Computed values

GGA-PBEsol predicts that NaHgBiS4 [I-4] has a cell volume per atom of 29.5 Å3/atom.
r²SCAN predicts that LaAu2Al4Ge [P4/nmm] has a modulus of the aluminum nuclear quadrupole coupling e²Qq/h of 6.59 MHz, a highest Al NQR frequency of 1.89 MHz, a zz component of the Ge electric-field-gradient tensor in its principal axis system of -1.03 ×10²¹ V/m², an asymmetry parameter of the electric field gradient at Ge of 0.00, a modulus of the germanium nuclear quadrupole coupling e²Qq/h of 4.88 MHz and a highest Ge NQR frequency of 0.814 MHz.
r²SCAN predicts that PdAu2Sb4 [C2/m] has a zz component of the Pd electric-field-gradient tensor in its principal axis system of 2.34 ×10²¹ V/m², an asymmetry parameter of the electric field gradient at Pd of 0.84, a modulus of the palladium nuclear quadrupole coupling e²Qq/h of 37.4 MHz and a highest Pd NQR frequency of 10.2 MHz.
r²SCAN gives ErCu4Au [F-43m] a ⟨V_Bader⟩(Er) of 14.1 Å³, a ⟨V_Bader⟩(Cu) of 12.8 Å³ and a ⟨V_Bader⟩(Au) of 21.3 Å³.